With r2SCAN+DMFT at 600 K with a fixed double counting, paramagnetic, we obtain for Nb4V3Mn11 (P-3m1) (double counting: fixed, bands: r2scan, kelvin: 600) a paramagnet's gap by DMFT of 0.0 eV, a paramagnet's largest lasting local moment along one axis by DMFT of 0.87 μB and a largest instantaneous local moment along one axis by DMFT of 2.21 μB.
Calculations on Cd2Ge2AsP3 (C2) with PET-MAD-S 1.6 (machine-learned potential) yield a lowest optical phonon at the zone centre (negative if imaginary) of 60.78 cm⁻¹.